Simulation summary

Tl2Ti4O9 (C2/m) by r²SCAN+rVV10 -> net magnetic moment μ 0.00 μ_B/atom
rubidium hexafluoroiridate(V) (R-3m) by PBEsol+SOC -> net magnetic moment μ 0.12 μ_B/atom
Ba3Fe2O5Br2 (I213) by r²SCAN+U -> net magnetic moment μ 0.00 μ_B/atom
C32H32CuN2O10 (P-1) by r²SCAN+rVV10 -> net magnetic moment μ 0.01 μ_B/atom